Cu₂ZnSiTe₄(001) covered by LaMg₂(100) by r²SCAN+rVV10 -> shortest distance across the interface 2.73 Å, interface dipole Δ -1.12 eV
Sr2BN2I (space group P21/m) by r2SCAN -> vibrational Helmholtz energy A_vib at 50 K 64 meV atom⁻¹, vibrational Helmholtz energy A_vib at 100 K 60 meV atom⁻¹, vibrational Helmholtz energy A_vib at 200 K 41 meV atom⁻¹, vibrational Helmholtz energy A_vib at 298 K 15 meV atom⁻¹, vibrational Helmholtz energy A_vib at 600 K -105 meV atom⁻¹, vibrational Helmholtz energy A_vib at 1000 K -317 meV atom⁻¹
NaHgF3 (space group P213) by r²SCAN shifted to the HSE06 gap -> absorption threshold for vertical transitions at α = 10 μm⁻¹ 5.13 eV, optical absorption coefficient for vertical transitions at a wavelength of 589 nm 0.00 per μm, ideal solar cell efficiency for a 0.5 μm thick absorber with direct absorption only 0.4 %
CsYCdSe₃ (space group Cmcm), Y vacancy defect by r²SCAN+rVV10 with HSE06 band edges (remark: further charges may be stable) -> no. of unpaired electrons for defect charge +1 0.00, no. of unpaired electrons for defect charge -1 0.00, no. of unpaired electrons for defect charge -2 1, no. of unpaired electrons for defect charge -3 0.00
Ba2CdSiF2 (space group P63/mmc) by HSE06 -> computed smallest valence-to-conduction band separation at the same k-point 1.00 eV, computed band-gap energy (incl. SOC) 0.85 eV
Ca2MgTeO6 (space group P21/c) by r2SCAN (remark: without LO-TO splitting) -> top zone-centre optical mode 741 cm^-1
Ca₂Hf₃O₈ (space group C2/m) by HSE06 -> computed smallest valence-to-conduction band separation at the same k-point 5.98 eV, crystal density 6.71 g/cc, E_compound − E_competing phases 44 meV atom⁻¹
MnPd₁₂Cu₆ (space group R3̄) by r2SCAN -> second-order elastic constant C15 -23.4 GPa
CsKLiBi (space group R3m) by r²SCAN+rVV10 shifted to the HSE06 gap -> computed energy difference ΔE (absorption onset minus band gap) 0.06 eV, absorption threshold for vertical transitions at α = 10 μm⁻¹ 1.71 eV, optical absorption coefficient for vertical transitions at a wavelength of 589 nm 38 per μm, ideal solar cell efficiency for a 0.5 μm thick absorber with direct absorption only 12.5 %
NbV₃C₂As₂ (space group P3m1) by r2SCAN -> formation energy -0.63 eV atom⁻¹
Ti₅Ge₂Si₃ (space group P2/m), at 4.5 GPa by r2SCAN -> first-shell Ge bond distance (max.) 2.828 Å, relative change in volume ΔV/V_0 -3.006 %
Y₂ScGa₆ (space group P6/mmm) by mBEEF -> N(E) within ~0.2 eV of E_F 0.439 states/eV per atom
Sr₂PtCu₃Ge₄ (space group P4̄m2) by r2SCAN -> worst-axis resistivity scaling figure of merit ρ_0 × λ 29.2 ×10⁻¹⁶ Ω m²
SrBiNpO₆ (space group P3̄1c) by r2SCAN -> main component V_zz of the EFG tensor at Sr 2.57 ×10²¹ V/m², Sr-site field-gradient asymmetry parameter 0.00, magnitude of the Sr quadrupole coupling constant 19.0 MHz, max. NQR freq. (Sr) 3.16 MHz, main component V_zz of the EFG tensor at Bi 2.46 ×10²¹ V/m², Bi-site field-gradient asymmetry parameter 0.00
bismuth(III) carbonate(111) surface (space group I2₁3), outermost layer 3 O, subsurface 3 O and BiC₃O₃, from the bulk band edges by HSE06 -> surface IP 8.14 eV
h-boron nitride (space group P6₃/mmc), holes by HSE06 + spin-orbit coupling -> thermoelectric power (TEP) at 600 K with doping of 1e+18 per cubic centimetre 792 μV/K, thermoelectric power (TEP) at 600 K with doping of 1e+19 per cubic centimetre 594 μV/K, thermoelectric power (TEP) at 600 K with doping of 1e+20 per cubic centimetre 396 μV/K, thermoelectric power (TEP) at 600 K with doping of 1e+21 per cubic centimetre 196 μV/K
MgRu₂Sb₂ (space group I4/mmm) by r2SCAN (remark: elastically unstable) -> second-order elastic constant C11 128 GPa, second-order elastic constant C12 124 GPa, second-order elastic constant C13 78.8 GPa, second-order elastic constant C33 174 GPa, second-order elastic constant C44 -6.8 GPa, second-order elastic constant C66 52.9 GPa
La₂CCl₂ (space group P3̄m1) by HSE06+D3(BJ) -> computed E_g (direct) 1.168 eV, directionally averaged hole effective mass (harmonic mean) 2.093 m_0
Lu₃Mo gate on a-ZrO₂ by r²SCAN with HSE06 band edges (remark: a learned potential made the glass; doubtful) -> p-type SBH 4.30 eV
SnPb₃O₈ (space group Pm) by LDA (remark: doubtful: it includes the strain energy of another functional's geometry) -> ΔE_mix vs. Pnma PbO₂ and Pnma SnO₂ 9.675 meV atom⁻¹
TcH3C2O2Cl2 (space group P-1) by r²SCAN+rVV10 -> second-order elastic constant C44 8.8 GPa, second-order elastic constant C55 10.5 GPa, second-order elastic constant C66 10.2 GPa, second-order elastic constant C14 -4.5 GPa, second-order elastic constant C15 -1.3 GPa, second-order elastic constant C16 -1.4 GPa
Rb₂BaSrBr₆ (space group P2₁/c) by r²SCAN+rVV10 -> E_hull 50 meV atom⁻¹, cohesion energy 3.73 eV atom⁻¹, crystal density 3.70 g/cc
Rb₂PbCd₂Se₄ (space group C2/m), +3% uniaxial strain along [010], other dimensions held by PBEsol -> minimum optical phonon frequency ω_min at the Γ point (imaginary modes negative) 34.45 cm^-1, average electronic part of the relative permittivity 6.466, polarization-averaged long-wavelength refractive index 2.543
Mg₂GaGe (space group Amm2) by r2SCAN -> volume-normalized absorption cross section of a small nanosphere in water (400–700 nm) 5.7 μm²/μm³, volume-normalized absorption cross section of a small nanosphere in water (700–1350 nm) 6.3 μm²/μm³